According to PET-OMat-S (machine-learned potential), In₄Ga₃P₅As₂ [R3m] has a cell volume (hexagonal axes, 42 atoms) of 846.0 Å³ and a volume per atom of 20.14 Å³.
At the r2SCAN+D3(BJ) level, In₂GaAlP₄ [P3m1] shows a cell volume of 181.4 Å³, a number of formula units Z of 1 and a volume per atom of 22.67 Å³.
At the r2SCAN+rVV10 level, NbTe₂ (niobium ditelluride) [P6₃/mmc] shows a cell volume (12 atoms) of 322.3 Å³ and a volume per atom of 26.86 Å³.
According to GGA-PBE, Fe₆CdGe₆ [Cmcm] has a cell volume (52 atoms) of 731.1 Å³.